Calculated properties

Calculations on Pd3Se2 [R32] with a learned potential, harmonic, on a structure that the potential relaxed and DFT didn't yield an upper-to-lower edge frequency ratio of the lowest phonon band gap (machine-learning potential, 1 if no gap) of 1, a zero-point energy from a machine-learned potential of 27.9 meV/atom and a vibrational entropy at 298 K by a learned potential of 179.0 J/(mol K).
Calculations on LiCuO$_2$ [No. 12] with DFT-r2SCAN yield an isochoric molar heat capacity at 50 K of 7.6 J/(mol K), an isochoric molar heat capacity at 100 K of 26.8 J/(mol K), an isochoric molar heat capacity at 200 K of 58.0 J/(mol K), an isochoric molar heat capacity at 298 K of 75.2 J/(mol K), an isochoric molar heat capacity at 600 K of 92.0 J/(mol K) and an isochoric molar heat capacity at 1000 K of 96.8 J/(mol K).
With DFT-r2SCAN, we obtain for ScNbSb [No. 139] an energy above the convex hull of 34 meV/atom, an atomisation energy per atom of 5.05 eV/atom, a Fermi-level density of states of 0.59 per eV per atom, an unrenormalised electronic heat capacity coefficient of 4.20 mJ/(mol K²), a mass per unit volume of 6.78 g/cm3 and a formation energy E$_f$ calculated with spin–orbit coupling (SOC) of -0.712 eV/atom.
With DFT-r2SCAN, we obtain for Ca$_2$Mg$_4$Zn$_3$ [No. 12] an energy above the convex hull of 101 meV/atom, an atomisation energy per atom of 1.80 eV/atom, a Fermi-level density of states of 0.38 per eV per atom, an unrenormalised electronic heat capacity coefficient of 8.01 mJ/(mol K²) and a mass per unit volume of 2.99 g/cm3.
With DFT-r2SCAN, we obtain for Heusler Ni$_2$MnSb [No. 225] an energy above the convex hull of 109 meV/atom, an atomisation energy per atom of 3.96 eV/atom, a Fermi-level density of states of 0.51 per eV per atom, an unrenormalised electronic heat capacity coefficient of 4.84 mJ/(mol K²), a mass per unit volume of 8.91 g/cm3 and a formation energy E$_f$ calculated with spin–orbit coupling (SOC) of -0.186 eV/atom.
With PBEsol+DMFT, we obtain for YTi2Mn3 [P4/mmm] an electronic specific heat coefficient C$_{el}$/T of 53.298 mJ/(mol K²).
With DFT-r2SCAN, we obtain for LaAu$_6$Ga$_4$ [No. 187] an energy above the convex hull of 9 meV/atom, an atomisation energy per atom of 3.69 eV/atom, a Fermi-level density of states of 0.35 per eV per atom, an unrenormalised electronic heat capacity coefficient of 9.1 mJ/(mol K²), a mass per unit volume of 12.92 g/cm3 and a formation energy E$_f$ calculated with spin–orbit coupling (SOC) of -0.449 eV/atom.
Calculations on NbW5Mo2 [I4/mmm] with DFT-r2SCAN yield an energy above the convex hull of 24 meV/atom, an atomisation energy per atom of 7.22 eV/atom, a Fermi-level density of states of 0.42 per eV per atom, an unrenormalised electronic heat capacity coefficient of 7.92 mJ/(mol K²), a mass per unit volume of 15.58 g/cm3 and a formation energy E$_f$ calculated with spin–orbit coupling (SOC) of -0.021 eV/atom.
Calculations on MgSnPSb [No. 24] with DFT-PBEsol yield a lowest zone-center optical phonon frequency (negative if imaginary) of 53.82 cm^-1, a coefficient of linear expansion at 300 K averaged over the three principal axes of 2.773 ppm/K, a Grüneisen coefficient at a temperature of 300 K of 0.291, a C$_p$ at 300 K of 92.56 J/(mol K) and a S_298.15 of 142.40 J/(mol K).
With DFT-r2SCAN, we obtain for ordered Zr$_3$In$_{0.5}$Ga$_{0.5}$ [No. 123] an energy above the convex hull of 25 meV/atom, an atomisation energy per atom of 5.24 eV/atom, a Fermi-level density of states of 0.68 per eV per atom, an unrenormalised electronic heat capacity coefficient of 6.44 mJ/(mol K²) and a mass per unit volume of 7.10 g/cm3.
Calculations on Fr$_2$InAmI$_6$ [No. 225] with r²SCAN+rVV10 yield an energy above the convex hull of 39 meV/atom, a Fermi-level density of states of 0.42 per eV per atom, an unrenormalised electronic heat capacity coefficient of 10.0 mJ/(mol K²), a mass per unit volume of 5.38 g/cm3 and a formation energy E$_f$ calculated with spin–orbit coupling (SOC) of -1.330 eV/atom.
Calculations on C5H4CoNO3P [P21/c] with r²SCAN+rVV10 yield a lattice vibrational entropy at 50 K of 20 J/(mol K), a lattice vibrational entropy at 100 K of 56 J/(mol K), a lattice vibrational entropy at 200 K of 122 J/(mol K), a lattice vibrational entropy at 298 K of 180 J/(mol K), a lattice vibrational entropy at 600 K of 328 J/(mol K) and a lattice vibrational entropy at 1000 K of 476 J/(mol K).
With DFT-PBEsol, we obtain for Zr$_2$Sn [No. 139] a lowest zone-center optical phonon frequency (negative if imaginary) of 158.4 cm^-1, a coefficient of linear expansion at 300 K averaged over the three principal axes of 8.541 ppm/K, a Grüneisen coefficient at a temperature of 300 K of 1.510, a C$_p$ at 300 K of 74.28 J/(mol K) and a S_298.15 of 108.93 J/(mol K).
Calculations on C6H6CuN2O4 [C2/c] with r²SCAN+rVV10 yield an isochoric molar heat capacity at 50 K of 44 J/(mol K), an isochoric molar heat capacity at 100 K of 104 J/(mol K), an isochoric molar heat capacity at 200 K of 167 J/(mol K), an isochoric molar heat capacity at 298 K of 211 J/(mol K), an isochoric molar heat capacity at 600 K of 315 J/(mol K) and an isochoric molar heat capacity at 1000 K of 384 J/(mol K).
Calculations on GaAlSbAs [No. 160] with r²SCAN+rVV10 yield an energy above the convex hull of 104 meV/atom, an atomisation energy per atom of 3.46 eV/atom, a Fermi-level density of states of 0.004 per eV per atom, an unrenormalised electronic heat capacity coefficient of 0.04 mJ/(mol K²), a mass per unit volume of 4.72 g/cm3 and a formation energy E$_f$ calculated with spin–orbit coupling (SOC) of -0.303 eV/atom.
Calculations on SnMo$_2$O$_8$ [No. 5] with r²SCAN+rVV10, harmonic yield an ω$_{upper}$/ω$_{lower}$ of the lowest phonon gap (r2SCAN, 1 if none) of 1.02, a zero-point energy E$_{ZP}$ from r2SCAN phonons of 73.8 meV/atom and a S$_{vib}$(298 K, r2SCAN) of 211 J/(mol K).